Calculated properties

MgLa2Li3Al4 [P-4m2] by r²SCAN+SOC -> unit cell volume (10 atoms) 225.0 Å³
GaAlO3 [Cm] by PET-OMAD-S (machine-learned potential) -> cell volume V (Z = 4) 200.0 Å³